- La3NiIr2Sn3 (P-62m): r²SCAN convex hull distance ΔE_hull 2 meV atom⁻¹, crystal binding energy relative to isolated atoms 5.30 eV/atom, DOS at the Fermi level 0.43 per eV per atom, bare electronic specific heat coefficient γ 9.18 mJ/(mol K²), theoretical density 9.88 g/cm³, formation energy per atom including spin-orbit coupling -0.792 eV/atom
- Cu2Pd4Ni3 (C2/m): r²SCAN convex hull distance ΔE_hull 84 meV atom⁻¹, crystal binding energy relative to isolated atoms 4.22 eV/atom, DOS at the Fermi level 0.76 per eV per atom, bare electronic specific heat coefficient γ 16.11 mJ/(mol K²), theoretical density 10.38 g/cm³
- In3La10Te3 (P-62m): r²SCAN convex hull distance ΔE_hull 58 meV atom⁻¹, crystal binding energy relative to isolated atoms 4.25 eV/atom, DOS at the Fermi level 0.82 per eV per atom, bare electronic specific heat coefficient γ 31.0 mJ/(mol K²), theoretical density 6.50 g/cm³, formation energy per atom including spin-orbit coupling -0.918 eV/atom
- Cr2Mo2Te5 (P-1): PET-OMat, harmonic, at constant volume, on a structure that the potential relaxed and DFT didn't harmonic heat capacity at 298 K by a learned potential 215.1 J/(mol K)
- Ca4Pd (I41/amd): r²SCAN convex hull distance ΔE_hull 21 meV atom⁻¹, crystal binding energy relative to isolated atoms 2.80 eV/atom, DOS at the Fermi level 0.62 per eV per atom, bare electronic specific heat coefficient γ 7.30 mJ/(mol K²), theoretical density 2.50 g/cm³
- Co2RuScC (P4/mmm): PBEsol+DMFT coefficient of the T-linear term in the electronic heat capacity 16.075 mJ/(mol K²)
- Sn4Cu3IrCa2 (P-4m2): r²SCAN convex hull distance ΔE_hull 88 meV atom⁻¹, crystal binding energy relative to isolated atoms 3.93 eV/atom, DOS at the Fermi level 0.45 per eV per atom, bare electronic specific heat coefficient γ 10.7 mJ/(mol K²), theoretical density 7.36 g/cm³, formation energy per atom including spin-orbit coupling -0.329 eV/atom
- TiNbSe (P4/nmm), sheet, 2 layers: PBEsol+DMFT coefficient of the T-linear term in the electronic heat capacity 4.236 mJ/(mol K²)
- PdCoSb2(10-10) slab (P-3m1), 10.3 Å thick film: PBEsol+DMFT coefficient of the T-linear term in the electronic heat capacity 5.308 mJ/(mol K²)
- RaMn2Cm2O7 (I4/mmm): r2SCAN+U convex hull distance ΔE_hull 21 meV atom⁻¹, DOS at the Fermi level 0.08 per eV per atom, bare electronic specific heat coefficient γ 0.22 ×10⁻⁴ k_B/K per atom, theoretical density 9.86 g/cm³, net magnetic moment 0.00 μB per formula unit, formation energy per atom including spin-orbit coupling -2.849 eV/atom
- Cm2SiI2 (P-3m1): r2SCAN+rVV10 convex hull distance ΔE_hull 0.0 meV atom⁻¹, crystal binding energy relative to isolated atoms 4.38 eV/atom, DOS at the Fermi level 0.12 per eV per atom, bare electronic specific heat coefficient γ 0.34 ×10⁻⁴ k_B/K per atom, theoretical density 7.65 g/cm³, net magnetic moment 14 μB per formula unit
- Ca2BaAs2 (P-3m1): r²SCAN entropy S at T = 298.15 K 193.65 J/(mol K)
- RhNi2Sr2 (Immm): r²SCAN convex hull distance ΔE_hull 61 meV atom⁻¹, crystal binding energy relative to isolated atoms 3.76 eV/atom, DOS at the Fermi level 0.48 per eV per atom, bare electronic specific heat coefficient γ 5.70 mJ/(mol K²), theoretical density 6.35 g/cm³
- IrY6S5 (C2/m): r²SCAN convex hull distance ΔE_hull 0.0 meV atom⁻¹, crystal binding energy relative to isolated atoms 5.93 eV/atom, DOS at the Fermi level 0.60 per eV per atom, bare electronic specific heat coefficient γ 17.0 mJ/(mol K²), theoretical density 5.56 g/cm³, formation energy per atom including spin-orbit coupling -2.048 eV/atom
- SrMg3Cu8 (R3m): r²SCAN convex hull distance ΔE_hull 51 meV atom⁻¹, crystal binding energy relative to isolated atoms 3.23 eV/atom, DOS at the Fermi level 0.40 per eV per atom, bare electronic specific heat coefficient γ 11.3 mJ/(mol K²), theoretical density 6.05 g/cm³
- Hf4FeCu3 (Pmmm): PBEsol+DMFT coefficient of the T-linear term in the electronic heat capacity 20.024 mJ/(mol K²)
- TiW2B2 (P4/mbm): PBEsol+DMFT coefficient of the T-linear term in the electronic heat capacity 2.920 mJ/(mol K²)
- In2Zr9Mg (P4/mmm): r²SCAN convex hull distance ΔE_hull 17 meV atom⁻¹, crystal binding energy relative to isolated atoms 5.00 eV/atom, DOS at the Fermi level 0.92 per eV per atom, bare electronic specific heat coefficient γ 26.0 mJ/(mol K²), theoretical density 6.66 g/cm³
- Cr23C6-type Co23B6: r²SCAN convex hull distance ΔE_hull 34 meV atom⁻¹, crystal binding energy relative to isolated atoms 5.11 eV/atom, DOS at the Fermi level 0.78 per eV per atom, bare electronic specific heat coefficient γ 53.7 mJ/(mol K²), theoretical density 8.45 g/cm³
- PdCo2Nb2Ti5 (P4/mbm): r²SCAN convex hull distance ΔE_hull 119 meV atom⁻¹, crystal binding energy relative to isolated atoms 5.16 eV/atom, DOS at the Fermi level 0.77 per eV per atom, bare electronic specific heat coefficient γ 18.1 mJ/(mol K²), theoretical density 6.83 g/cm³
- SnIrZr (F-43m): r²SCAN convex hull distance ΔE_hull 14 meV atom⁻¹, crystal binding energy relative to isolated atoms 6.18 eV/atom, DOS at the Fermi level 1.59 per eV per atom, bare electronic specific heat coefficient γ 11.25 mJ/(mol K²), theoretical density 10.37 g/cm³, formation energy per atom including spin-orbit coupling -0.816 eV/atom
- Ga2PdHf (Pnma): r²SCAN convex hull distance ΔE_hull 0.0 meV atom⁻¹, crystal binding energy relative to isolated atoms 4.68 eV/atom, DOS at the Fermi level 0.15 per eV per atom, bare electronic specific heat coefficient γ 1.40 mJ/(mol K²), theoretical density 10.76 g/cm³, formation energy per atom including spin-orbit coupling -0.643 eV/atom
- ZrLaB4 (P6/mmm): PET-OMAD-S (machine-learned potential) softest optical mode frequency at q = 0 (negative if unstable) 177.9 1/cm, direction-averaged CLTE at room temperature 7.539 10⁻⁶/K, CTE perpendicular to c at room temperature 12.37 10⁻⁶/K, c-axis coefficient of thermal expansion (CTE) at room temperature -2.122 10⁻⁶/K, Gruneisen gamma at room temperature 2.064, C_p at room temperature 100.62 J/(mol K)
- Ti3MnRh4 (P4/mmm): r²SCAN convex hull distance ΔE_hull 24 meV atom⁻¹, crystal binding energy relative to isolated atoms 5.64 eV/atom, DOS at the Fermi level 0.71 per eV per atom, bare electronic specific heat coefficient γ 13.28 mJ/(mol K²), theoretical density 8.70 g/cm³
- Al2Mo (Cmcm): PBEsol+DMFT coefficient of the T-linear term in the electronic heat capacity 2.586 mJ/(mol K²)
- TbNbO4 (I41/amd): r2SCAN, quasi-harmonic to first order, at constant pressure, with the electrons' part, if any r2SCAN isobaric heat capacity at room temperature 116.4 J/(mol K)
- amorphous Co55B30P9Sc6: r²SCAN (remark: a learned potential made the glass) phonon entropy at room temperature 2.54 k_B per atom, ZPE 59.6 meV atom⁻¹
- FeSi-type RuSi (P213): r²SCAN isochoric heat capacity C_V at T = 50 K 5.0 J/(mol K), isochoric heat capacity C_V at T = 100 K 18.8 J/(mol K), isochoric heat capacity C_V at T = 200 K 36.2 J/(mol K), isochoric heat capacity C_V at T = 298 K 42.8 J/(mol K), isochoric heat capacity C_V at T = 600 K 48.0 J/(mol K), isochoric heat capacity C_V at T = 1000 K 49.2 J/(mol K)
- Pt2AgSe3 (P-3m1): r²SCAN isochoric heat capacity C_V at T = 50 K 54.6 J/(mol K), isochoric heat capacity C_V at T = 100 K 103.8 J/(mol K), isochoric heat capacity C_V at T = 200 K 135.0 J/(mol K), isochoric heat capacity C_V at T = 298 K 142.8 J/(mol K), isochoric heat capacity C_V at T = 600 K 147.6 J/(mol K), isochoric heat capacity C_V at T = 1000 K 148.8 J/(mol K)
- Cu5ZrY4 (P4/mmm): r²SCAN convex hull distance ΔE_hull 39 meV atom⁻¹, crystal binding energy relative to isolated atoms 4.35 eV/atom, DOS at the Fermi level 0.65 per eV per atom, bare electronic specific heat coefficient γ 15.4 mJ/(mol K²), theoretical density 6.33 g/cm³
- Al3Zn3Nb2 (Pmmm): r²SCAN convex hull distance ΔE_hull 26 meV atom⁻¹, crystal binding energy relative to isolated atoms 3.85 eV/atom, DOS at the Fermi level 0.28 per eV per atom, bare electronic specific heat coefficient γ 5.36 mJ/(mol K²), theoretical density 6.33 g/cm³
- amorphous Ti72Nb28 oxide: r2SCAN+rVV10 (remark: a learned potential made the glass) phonon entropy at room temperature 2.14 k_B per atom, ZPE 73.9 meV atom⁻¹